With r2SCAN, we obtain for Sc2ZrIn (P4/mmm) an elastic constant C13 of 65.50 GPa, an elastic constant C33 of 91.96 GPa, an elastic constant C44 of 78.58 GPa, a Poisson's ratio (Hill average) of 0.251, a longitudinal speed of sound in a polycrystal of 5.058 km/s and a transverse speed of sound in a polycrystal of 2.918 km/s.
With r2SCAN, we obtain for Y2CrO6 (C2/c) a mean phonon frequency (Y) of 170 cm-1, a mean phonon frequency (Cr) of 459 cm-1 and a mean phonon frequency (O) of 424 cm-1.
Calculations on Hf5RhNi4 (P4/mmm) with PBEsol yield a density of states within about 0.2 eV of the Fermi level of 0.866 states/eV per atom.
Calculations on Sr5Mo2N7 (P-1) with r2SCAN yield a mean Bader charge (Sr) of 1.50 e, a mean Bader charge (Mo) of 1.92 e and a mean Bader charge (N) of -1.62 e.
Calculations on CdSc2O (R3m) with PBEsol yield a density of states within about 0.2 eV of the Fermi level of 0.643 states/eV per atom, a mean Fermi velocity of 2.647 10⁵ m/s, a Drude plasma energy (mean over directions) of 3.193 eV, a Drude plasma energy (in the basal plane) of 3.730 eV, a Drude plasma energy (along c) of 1.663 eV and a resistivity times mean free path, ρλ (mean over directions) of 17.04 10⁻¹⁶ Ω m².
With MS-B86bl, we obtain for ZnNi5 (P6/mmm) (remark: doubtful: it includes the strain energy of another functional's geometry) an energy relative to the Cmmm structure of 259.7 meV/atom.
Calculations on a Ba substitutional on K (Ba(K)) in C12H16CaK2N12O16 (C2/m) with r²SCAN+rVV10 with HSE06 band edges (remark: further charges may be stable) yield a zero phonon line (hole capture at charge 0) of 4.73 eV, a relaxation energy (hole capture at charge 0) of 1.62 eV, a mean phonon energy (hole capture at charge 0) of 141 meV, a lower bound on the Huang Rhys factor (hole capture at charge 0) of 11.5, a classical barrier to nonradiative capture (hole capture at charge 0) of 1.49 eV and an emission peak if radiative (hole capture at charge 0) of 3.11 eV.
With SOGGA11, we obtain for Na5BiF8 (C2/m) (remark: doubtful: it includes the strain energy of another functional's geometry) an energy of formation of -2.45 eV per atom.
With r2SCAN, we obtain for CuAgSb (I4/mmm) a field gradient Vzz (Cu) of -1.92 ×10²¹ V/m², a field gradient's asymmetry (Cu) of 0.75, a quadrupole coupling size (Cu) of 10.2 MHz, a highest NQR line (Cu) of 5.56 MHz, a field gradient Vzz (Ag) of -1.27 ×10²¹ V/m² and a field gradient's asymmetry (Ag) of 0.00.
Calculations on perovskite SrTaO2N with r²SCAN + SOC (remark: The undoped crystal's own electrons and holes change the coefficient by 10 μV/K or more up to 10¹⁸ per cm³ at 900 K, and the second set's often at heavier doping and lower temperature too. Those values hang on the gap, and on giving electrons and holes the same relaxation time. r2SCAN usually makes a gap too narrow. HSE06 gives these bands a gap of 1.94 eV) yield a undoped conductivity over relaxation time (600 K) of 0.00015 ×10¹⁸ per Ω m s and a undoped conductivity over relaxation time (900 K) of 0.013 ×10¹⁸ per Ω m s.
Calculations on C4H14Cl4HgN2 (P2_1/c) with r²SCAN+rVV10 yield a hole density of states mass of 2.9 m_e, an effective density of valence states at 300 K of 1.2e+20 per cm³ and a distance to the next valence band of 0.00 eV.
Calculations on BaCrRuP2 (I-4m2) with r2SCAN yield a net moment of 0.00 μB per atom.